Crystal	Space group	Functional	Theoretical E_g of the non-polar reference phase [eV]
SrMg₂V₂O₈	I4₁cd, #110	r2SCAN meta-GGA	3.98
RbAlSiO4	Pna21	r2SCAN meta-GGA	4.97
wurtzite-derived cadmium germanium nitride	-	r2SCAN meta-GGA	0.52
BaCaTi₂O₆	Amm2, #38	r2SCAN meta-GGA	2.23